Computed values

LaRe4Al8 (I4/mmm) was studied in r²SCAN, where its volume of the conventional unit cell equals 430.8 Å³ and its number of atoms in the cell equals 26.